Simulation summary

Formula  Space group  Method  Remark  Result
VMo4  R-3m  PBEsol  -  unit cell volume (hexagonal axes) 222.4 Å³; number of formula units Z 3; volume per atom 14.83 Å³
MgCd2MoO6  R3  r2SCAN  -  unit cell volume (hexagonal axes) 363.6 Å³; number of formula units Z 3
orthorhombic CrFe2Ge3  Cmmm, No. 65  r2SCAN  -  volume of the unit cell 178.6 Å³; number of formula units Z 2
tetragonal Cu3AuZn4  P4/mmm, No. 123  PET-MAD-S 1.6 (machine-learned potential)  -  unit-cell volume (8 atoms) 106.0 Å³; volume per atom 13.25 Å³
monoclinic cesium hexachlorotungstate(V)  C2/c, No. 15  r2SCAN+U+rVV10  -  unit-cell volume (32 atoms) 890.6 Å³
orthorhombic thallium lead iodide  Cmcm, No. 63  MACE-MPA-0 (machine-learned potential)  -  volume of the conventional unit cell 875.9 Å³; number of atoms in the cell 20
ZnPbSn2Te4  P2/m  PET-OMAD-S (machine-learned potential)  -  unit cell volume (8 atoms) 235.5 Å³
orthorhombic SrCa6Mg6  Immm, No. 71  r2SCAN  -  volume of the unit cell (26 atoms) 879.3 Å³; volume per atom 33.82 Å³
rhombohedral Cd3ZnS4  R3m, No. 160  MACE-MPA-0 (machine-learned potential)  -  cell volume V (hexagonal axes, 24 atoms) 593.7 Å³; volume per atom 24.74 Å³
orthorhombic lithium disilicate  Pbcn, No. 60  r2SCAN  -  volume of the conventional unit cell 396.7 Å³; number of atoms in the cell 36
hexagonal AgCuMn2O4  P-6m2, No. 187  PET-OMat-S (machine-learned potential)  not the ground state  volume of the conventional unit cell 100.6 Å³; number of atoms in the cell 8; volume per atom 12.57 Å³
triclinic MnHfF6  P-1, No. 2  HSE06  doubtful  volume of the unit cell 140.1 Å³; number of atoms in the cell 8
Sr2NbSnO6  P4/mmm  PBEsol  -  unit cell volume (10 atoms) 132.5 Å³
cubic zinc oxide  F-43m, No. 216  r2SCAN+rVV10  -  cell volume (Z = 4) 93.52 Å³
rhombohedral Mg2SeTe  R-3m, No. 166  PET-MAD-S 1.6+D3(BJ) (machine-learned potential)  -  cell volume (hexagonal axes, 12 atoms) 273.6 Å³
triclinic LaPd2VO6  P-1, No. 2  r2SCAN  -  unit-cell volume 288.2 Å³; number of formula units Z 2